DFT (r2SCAN) gives the (1 1 0) face of Ti$_4$Co$_5$Cu [#123] (8.4 Å film) an electronic DOS in a window of about ±0.2 eV centered on the Fermi energy of 0.696 states/eV per atom. r2SCAN+rVV10 predicts that melt-quenched amorphous zirconium barium oxide (Zr$_{0.81}$Ba$_{0.19}$O$_{1.81}$) (remark: a learned potential made the glass) has a harmonic heat capacity at 500 K of 0.491 kJ/(kg K) and a harmonic heat capacity at 600 K of 0.506 kJ/(kg K). r2SCAN+rVV10 gives La₄SiPTe₂ [P2/m] a formation enthalpy of -1.65 eV atom⁻¹. r2SCAN + spin-orbit coupling gives C$_4$H$_8$N$_6$ [#14] a magnitude of the valence-band spin splitting of 0.00 meV, a valence-band spin-splitting coefficient α of 0.00 eV Å, a conduction band spin-splitting energy of 0.00 meV and a spin-splitting coefficient α$_{CB}$ of 0.00 eV Å. DFT (r2SCAN) gives the vacancy-Zn pair (V$_{\mathrm{Si}}$–Zn$_{\mathrm{Si}}$) in silicon (Si) a ΔE relative to the closest pair (lowest found, q = -2, d = 4.52 Å) of 1.54 eV and a ΔE relative to the closest pair (lowest found, q = -2, d = 5.45 Å) of 1.55 eV. DFT (r2SCAN) predicts that La$_5$Ir$_2$In [#140] has a DOS at the Fermi level of 0.94 per eV per atom. DFT (r2SCAN) predicts that Mn [R-3m] (+2% biaxial strain in the (0001) plane) has an out-of-plane strain ε$_⊥$ for the (0001) orientation of -1.367 %. r2SCAN with HSE06 band edges predicts that F on the O site in orthorhombic lead zirconate (site 4g at 0.2 0.9 0, in the growth that favours it most) (remark: further charges may be stable) has a defect formation energy at mid-gap of 0.05 eV. hybrid DFT (HSE06) predicts that C$_{28}$H$_{22}$Cl$_4$O$_4$ [#2] has a calculated minimum direct band gap of 1.31 eV and a calculated band gap with SOC of 1.24 eV. r2SCAN+U predicts that Na3VF6 [P21/c] has a specific isochoric heat capacity c$_v$ at T = 298 K of 0.923 kJ/(kg K). r2SCAN+rVV10 predicts that K$_2$ZrSnTe$_4$ [#10] has a small-sphere absorption in water over the 400–700 nm range of 10 μm²/μm³ and a small-sphere absorption in water over the 700–1350 nm range of 4.3 μm²/μm³. DFT (r2SCAN) gives dimanganese nitride (Mn$_2$N) [#63] a per-atom electron population of the occupied Mn(3d) states of 5.4, an E$_F$-referenced center of mass of the occupied Mn 3d partial DOS of -3.35 eV, a per-atom electron population of the occupied N(2p) states of 4.4 and an E$_F$-referenced center of mass of the occupied N 2p partial DOS of -4.85 eV. DFT (r2SCAN) gives ScNbC$_2$ [#194] a per-atom electron population of the occupied Sc(3d) states of 1.9, a per-atom electron population of the occupied Nb(4d) states of 3.8, a per-atom electron population of the occupied C(2p) states of 3.2 and an E$_F$-referenced center of mass of the occupied C 2p partial DOS of -2.98 eV. DFT (r2SCAN) gives SrZrSO$_6$ [#149] a lowest q = 0 optical phonon frequency ν$_{opt}$ (minus sign if imaginary) of 52.58 cm^-1, an average high-frequency dielectric constant of 3.475, a n$_{avg}$ (long-wavelength limit, mean over directions) of 1.864 and a birefringence (n$_e$ − n$_o$) of -0.235. r2SCAN, harmonic gives Co$_3$Al$_2$B$_2$ [#65] a phonon cutoff frequency from r2SCAN of 878 cm^-1, a DFT (r2SCAN) frequency of the lowest-lying period-doubling lattice mode (imaginary taken as negative) of 72 cm^-1, an upper-to-lower edge frequency ratio of the lowest phonon band gap (r2SCAN, 1 if no gap) of 1.13 and a r2SCAN harmonic volumetric specific heat at 298 K of 3.348 MJ/(m³·K). Measurements on GaF3 (R-3c) find a formation enthalpy of -1164 kJ/mol. BEEF-vdW gives GaF3 [R-3c] a formation enthalpy of -2.67 eV atom⁻¹. DFT (r2SCAN) gives a random substitutional alloy of Fe$_{1-x}$Cr$_x$ (x = 0.25) [#229] (remark: One of its two starts of the spins gave no result, and may have been far lower, so its energies are only upper limits) an average magnitude of the local Cr spin moment (atomic spheres) of 2.15 μ_B and an average magnitude of the local Fe spin moment (atomic spheres) of 2.70 μ_B. DFT (r2SCAN) predicts that Hf$_2$TiRh [#123] (on the lattice of Hf2MnRh) has a lowest q = 0 optical phonon frequency ν$_{opt}$ (minus sign if imaginary) of 97.44 cm^-1. DFT (r2SCAN) gives La$_2$Bi$_2$OS$_4$F [#115] a small-sphere absorption in water over the 400–700 nm range of 14 μm²/μm³ and a small-sphere absorption in water over the 700–1350 nm range of 15 μm²/μm³. hybrid DFT (HSE06) gives C$_{14}$H$_6$Ag$_2$N$_2$O$_{10}$U [#2] a calculated minimum direct band gap of 3.51 eV, a calculated band gap with SOC of 3.27 eV and a calculated lowest direct bandgap including spin-orbit interaction of 3.28 eV. r2SCAN+rVV10 gives AuSn$_3$Se$_4$ [#139] a bare intraband plasma frequency ħω_p of 3.90 eV, a smallest principal Drude plasma energy ħω_p of 3.78 eV, an energy of the lowest plasmon mode of 15.97 eV, a solar energy absorption of an opaque layer of 42 %, a luminous transmittance of a 10 nm thick film of 14 % and a hyperbolic bandwidth of 0.00 eV. r2SCAN+rVV10 gives Al(SH)Se [#8] an in-plane electron effective mass of 0.30 m0, an electron density-of-states effective mass of 1.1 m0, a N$_c$ at 300 K of 2.9e+19 cm^-3, an energy difference between the first and second conduction bands of 1.24 eV, a hole eff. mass of 1.1 m0 and an in-plane m$_h$* of 0.77 m0. r2SCAN+rVV10 with HSE06 band edges predicts that the cubic TaN(100)/YScO$_3$(100) contact (remark: this method failed a lab check: a barrier's change between two metals on one substrate) has an electron barrier height of 2.14 eV and a hole barrier height of 4.16 eV. DFT (r2SCAN) predicts that CaMg$_3$Ag$_4$ [#123] has a Drude plasma energy ħΩ_p of 6.80 eV, an RMS Fermi velocity of 10.1 ×10⁵ m/s, a ρ·λ of 11.1 ×10⁻¹⁶ Ω m², a smallest principal plasma frequency of 6.75 eV, a largest principal value of ω$_p$ of 6.82 eV and a figure of merit ρλ along the optimal transport axis of 11.1 ×10⁻¹⁶ Ω m².